With r2SCAN-L, we obtain for TiSiC$_2$ [R3m, No. 160] a cell volume (hexagonal axes, Z = 3) of 140.6 Å³. With DFT-PBEsol, we obtain for AlV$_5$ [Cmmm, No. 65] a unit cell volume (Z = 2) of 159.5 Å³. With vdW-DF-cx, we obtain for cubic RbMgCl$_3$ a volume of the conventional unit cell (5 atoms) of 126.7 Å³. Calculations on TiW$_7$ [P$\bar{4}$m2, No. 115] with PET-MAD-S 1.6 (machine-learned potential) yield a unit-cell volume of 129.3 Å³, a number of formula units Z of 1 and a volume per atom of 16.17 Å³. With DFT-PBEsol, we obtain for ordered Hf$_{0.75}$Ti$_{0.25}$S$_2$ [Cmmm, No. 65] a unit cell volume of 446.6 Å³, a number of atoms in the cell of 24 and a volume per atom of 18.61 Å³. Calculations on Au8Zn2Ga [C2/m] with DFT-r2SCAN yield a unit cell volume (22 atoms) of 374.0 Å³ and a volume per atom of 17.00 Å³. Calculations on Al$_5$YN$_6$ [P2/m, No. 10] with PET-OMAD-S (machine-learned potential) yield a unit cell volume of 112.3 Å³ and a number of formula units Z of 1. With r2SCAN+D3(BJ), we obtain for Bi$_2$Sb$_2$S$_3$ [R$\bar{3}$m, No. 166] a volume of the conventional unit cell (hexagonal axes, Z = 3) of 580.0 Å³ and a volume per atom of 27.62 Å³. With DFT-PBEsol, we obtain for FeAsCl [Pmn2$_1$, No. 31] a volume of the conventional unit cell of 94.16 Å³, a number of atoms in the cell of 6 and a volume per atom of 15.69 Å³. With MACE-MPA-0 (machine-learned potential), we obtain for Ta3W2Mo [P4/mmm] a volume of the unit cell of 102.1 Å³ and a number of atoms in the cell of 6. With DFT-PBE, we obtain for LaPtIn [P-62m] a unit-cell volume (9 atoms) of 219.1 Å³. With PET-OMat-S (machine-learned potential), we obtain for In2GaAsBi2 [Cm] a unit cell volume (Z = 2) of 327.3 Å³. With DFT-r2SCAN, we obtain for Zn$_7$Hf$_6$ [R$\bar{3}$m, No. 166] a cell volume V (hexagonal axes, Z = 3) of 673.9 Å³. Calculations on MgY4ScRh2 [R-3m] with PET-OMat-S (machine-learned potential) yield a cell volume (hexagonal axes) of 558.6 Å³, a number of atoms in the cell of 24 and a volume per atom of 23.27 Å³. With DFT-r2SCAN, we obtain for TmSc3(BO3)4 [P-1] a unit cell volume (20 atoms) of 206.8 Å³. Calculations on Ga$_2$Cu$_5$Nb$_6$ [P2$_1$2$_1$2$_1$, No. 19] with DFT-r2SCAN yield a unit cell volume of 769.1 Å³ and a number of atoms in the cell of 52. With vdW-DF-cx, we obtain for hexagonal close-packed yttrium a cell volume of 63.06 Å³ and a number of atoms in the cell of 2. Calculations on K$_3$As (tripotassium arsenide) [P6$_3$/mmc, No. 194] with r2SCAN+rVV10 yield a unit cell volume of 290.9 Å³, a number of atoms in the cell of 8 and a volume per atom of 36.36 Å³. With DFT-r2SCAN, we obtain for antifluorite dilithium telluride a volume of the conventional unit cell of 278.4 Å³, a number of formula units Z of 4 and a volume per atom of 23.20 Å³. Calculations on ZnCu$_2$GeTeS$_3$ [Cm, No. 8] with DFT-r2SCAN yield a cell volume V of 327.4 Å³, a number of formula units Z of 2 and a volume per atom of 20.46 Å³. Calculations on V$_2$FeRb$_3$O$_8$ [P$\bar{3}$m1, No. 164] with PBE+U yield a unit cell volume of 233.2 Å³ and a number of atoms in the cell of 14. Calculations on ZnCd$_2$SeTe$_2$ [Cm, No. 8] with DFT-PBEsol yield a unit-cell volume of 358.6 Å³, a number of atoms in the cell of 12 and a volume per atom of 29.89 Å³. Calculations on MgSiPAs [I2$_1$2$_1$2$_1$, No. 24] with DFT-HSE06 yield a unit cell volume (Z = 4) of 352.8 Å³. Calculations on Ru$_6$LuYC$_4$ [P6/mmm, No. 191] with SevenNet-l3i5 (machine-learned potential) yield a cell volume V of 150.5 Å³ and a number of atoms in the cell of 12. Calculations on AlZr$_3$C [Pm$\bar{3}$m, No. 221] with DFT-PBEsol yield a unit-cell volume of 89.75 Å³, a number of formula units Z of 1 and a volume per atom of 17.95 Å³. Calculations on Ga$_2$Hf$_2$N [P6$_3$/mmc, No. 194] with DFT-r2SCAN yield a cell volume V of 165.5 Å³, a number of atoms in the cell of 10 and a volume per atom of 16.55 Å³. Calculations on MgCaLi$_2$F$_6$ [R3, No. 146] with r2SCAN0 yield a unit-cell volume (hexagonal axes) of 324.9 Å³, a number of formula units Z of 3 and a volume per atom of 10.83 Å³. With DFT-r2SCAN, we obtain for Ga$_6$CuRh$_5$ [Immm, No. 71] a cell volume (Z = 2) of 324.5 Å³. With DFT (LDA), we obtain for Cu$_2$GeS$_3$ (copper germanium sulphide) [Imm2, No. 44] a volume of the unit cell of 209.7 Å³ and a number of atoms in the cell of 12. Calculations on Tl$_2$SnCl$_6$ (thallium hexachlorostannate) [Fm$\bar{3}$m, No. 225] with DFT-PBEsol yield a unit-cell volume (Z = 4) of 963.9 Å³. With DFT-r2SCAN, we obtain for Ga$_2$MgSiN$_4$ [Pmn2$_1$, No. 31] a cell volume V (16 atoms) of 175.7 Å³. With DFT-r2SCAN, we obtain for KPN2 [I-42d] a volume of the conventional unit cell (16 atoms) of 197.9 Å³ and a volume per atom of 12.37 Å³.